{"formula": "Ca2AgInSe4", "sg": "I-42m", "xc": "HSE06", "volume of the unit cell [Å³]": 510.8, "number of atoms in the cell": 16}
{"formula": "NdMg3", "sg": "Pm-3m", "xc": "PBE", "volume of the unit cell [Å³]": 107.6, "number of formula units Z": 1, "volume per atom [Å³]": 26.91}
{"formula": "In3Sb", "sg": "Pmm2", "xc": "PBE", "volume of the unit cell (4 atoms) [Å³]": 113.2}
{"formula": "Co4H", "sg": "Pm-3m", "xc": "r²SCAN", "volume of the unit cell (Z = 1) [Å³]": 44.95}